DFT results

According to PBEsol+DMFT, Co3MnSc2 [P-3m1, trigonal] (fixed Sc2MnRh3 cell) has a computed band gap of 0.00 eV. According to PBEsol+DMFT, BaMn2Sn2 [I4/mmm] has a largest lasting moment of a d shell in the paramagnet of 3.566 μB and a largest instantaneous moment of a d shell of 3.692 μB. According to r²SCAN, SrAu2ZnGa2 [P-3m1] has a resistivity times mean free path along worst axis of 71.3 ×10⁻¹⁶ Ω m². At the B3LYP level, OsCa3LiO6 [R-3c, rhombohedral] shows an energy of formation of -2.53 eV per atom. At the r²SCAN level, Y2PdGeSi [C2/m] shows a mean Bader basin volume (Y) of 16.2 Å³, a mean Bader basin volume (Pd) of 21.9 Å³, a mean Bader basin volume (Ge) of 28.3 Å³ and a mean Bader basin volume (Si) of 19.1 Å³. At the r²SCAN level, the Ta2Ca2O7 (010) surface [Cmc21, orthorhombic] (CaO termination above O, from the bulk band edges) shows a surface electron affinity of 3.23 eV. According to r²SCAN, Li2P2S6 [C2/m, monoclinic] has an electron Frohlich coupling of 2.90, an electron polaron binding of 99 meV, an electron polaron mass of 3.0 m_e, a hole Frohlich coupling of 2.32, a hole polaron binding of 80 meV and a hole polaron mass of 1.9 m_e. At the r²SCAN level, Sc4AsPSe2 [P2/m, monoclinic] shows a states at the Fermi level per eV per atom of its element (Sc 3d) of 0.72, a states at the Fermi level per eV per atom of its element (As 4s) of 0.003, a states at the Fermi level per eV per atom of its element (As 4p) of 0.066, a states at the Fermi level per eV per atom of its element (P 3p) of 0.053 and a states at the Fermi level per eV per atom of its element (Se 4p) of 0.073. According to r2SCAN+U, Mn4P7O24 [P-1, triclinic] has a shear modulus of 40.9 GPa, a Young's modulus of 103 GPa, a Poisson ratio of 0.26, a density of 3.14 g/cm³, a hydrostatic bulk modulus of 71.0 GPa and a universal anisotropy index of 0.85. According to r²SCAN, AcC2 [I4/mmm, tetragonal] has a nearest neighbours (C–C) of 1.29 Å and a nearest neighbours (Ac–C) of 2.76 Å. According to r²SCAN, RuCoLa6Ca2 [Fm-3m, cubic] has an electrons per atom (filled shells, La 5d) of 2.3, a band centre from the Fermi level (filled shells, La 5d) of -1.45 eV, an electrons per atom (filled shells, La 4f) of 0.2, a band centre from the Fermi level (filled shells, La 4f) of -1.43 eV, an electrons per atom (filled shells, Co 3d) of 7.9 and a band centre from the Fermi level (filled shells, Co 3d) of -1.96 eV. At the r²SCAN level, Cd2Co3B2 [Cmmm, orthorhombic] shows a density of states within about 0.2 eV of the Fermi level of 0.286 states/eV per atom, a spin polarisation near the Fermi level of -18.14 % and a largest spin moment on one atom of 1.881 μB. At the r²SCAN level, Al4Au3AgBa2 [P-4m2, tetragonal] shows an elastic constant (C11) of 119 GPa, an elastic constant (C12) of 32.1 GPa, an elastic constant (C13) of 60.9 GPa, an elastic constant (C33) of 81.8 GPa, an elastic constant (C44) of 25.5 GPa and an elastic constant (C66) of 12.3 GPa. At the B1WC level, Cu4P3S4 [P-1] shows a computed band gap of 2.02 eV. According to r²SCAN, W3V3Si2 [R32, rhombohedral] has a bulk modulus of 256 GPa. According to r²SCAN, Ni2ZrLaGe2 [P-3m1, trigonal] has a bulk modulus of 116 GPa. According to HSE12s, a neutral Ni_i center in Ga7Ni3 [Im-3m, cubic] (calculated in a cell of 40 atoms) has a density of states within about 0.4 eV of the Fermi level of 0.203 states/eV per atom. At the r²SCAN level, Ga3InPt2Ca2 [Cm, monoclinic] shows an interband ε2 (3 eV) of 11 and an interband ε2 (5 eV) of 5.2. At the r2SCAN+SOC level, negative charge carriers (e⁻) in TiBi3Ag3S8 [R-3m, rhombohedral] (remark: The undoped crystal's own electrons and holes change the coefficient by 10 μV/K or more up to 10¹⁹ per cm³ at 600 K and up to 10²⁰ at 900 K, and the second set's often at heavier doping and lower temperature too. Those values, of which some even have their sign reversed, hang on the gap, and on giving electrons and holes the same relaxation time. r2SCAN usually makes a gap too narrow. HSE06 gives these bands a gap of 0.89 eV) shows a Seebeck coefficient at 600 K (doping 1e+18 per cm³) of 273 μV/K, a Seebeck coefficient at 600 K (doping 1e+19 per cm³) of -461 μV/K, a Seebeck coefficient at 600 K (doping 1e+20 per cm³) of -405 μV/K and a Seebeck coefficient at 600 K (doping 1e+21 per cm³) of -208 μV/K. According to r²SCAN, Ag6InSb [P4/mmm] has a field gradient Vzz (In) of -1.42 ×10²¹ V/m², a field gradient's asymmetry (In) of 0.00, a quadrupole coupling size (In) of 26.5 MHz, a highest NQR line (In) of 4.41 MHz, a field gradient Vzz (Sb) of 2.83 ×10²¹ V/m² and a field gradient's asymmetry (Sb) of 0.00. According to GGA-PBEsol, a neutral v_Cr center in Ir5CrMo2 [Amm2, orthorhombic] (32-atom cell, chemical potentials of the pure elements) has a defect formation energy of 2.72 eV. According to r2SCAN+rVV10, fluorite-type RaF2 has a computed band gap of 6.49 eV. In the lab, GaAgS2 (chalcopyrite, I-42d) shows a band gap of 2.68 eV and a band gap of 2.55 eV. At the HSE level, GaAgS2 [Pmn21, orthorhombic] shows a computed least direct gap of 0.84 eV, a computed band gap with spin-orbit coupling of 0.73 eV and a computed least direct gap with spin-orbit coupling of 0.84 eV. At the r2SCAN+U level, Ti2Fe4BaO11 [C2/c, monoclinic] shows an effective density of valence states at 300 K of 1.9e+20 per cm³, a distance to the next valence band of its spin of 0.02 eV and a distance to the valence top of the other spin of 0.28 eV.